Calculations on the point defect V_{F} in CaCuSF in P4/nmm with HSE yield a transition level above valence band (+1/0) of 2.11 eV and a transition level below conduction band (+1/0) of 0.78 eV.